{"compound": "Y6WO12", "space_group": "R-3", "system": "electrons", "method": "r2SCAN with spin–orbit coupling", "remark": "The electrons are so heavy that they may hop rather than move in bands, which the calculation assumes", "900 K Seebeck coefficient when doped to 1e+18 carriers per cubic centimeter [uV/K]": -793, "900 K Seebeck coefficient when doped to 1e+19 carriers per cubic centimeter [uV/K]": -595, "900 K Seebeck coefficient when doped to 1e+20 carriers per cubic centimeter [uV/K]": -396, "900 K Seebeck coefficient when doped to 1e+21 carriers per cubic centimeter [uV/K]": -194}
{"compound": "TiAt2", "space_group": "P-3m1", "method": "r2SCAN+rVV10", "monolayer electron affinity χ [eV]": 3.39, "layer thickness between outermost atomic planes [angstrom]": 3.47, "single-layer strain on separation from the parent crystal [%]": 0.0, "basal spacing of the crystal [angstrom]": 6.99, "d_min (interlayer, atom to atom) [angstrom]": 4.28}
{"compound": "RbNiH3", "space_group": "P6_3/mmc, no. 194", "method": "r²SCAN", "VB1–VB2 splitting in the spin channel of the VBM [eV]": 0.00}
{"compound": "MgPt3", "space_group": "Pm-3m", "method": "GGA-PBEsol", "shear elastic modulus [GPa]": 93, "Young's modulus of elasticity [GPa]": 244}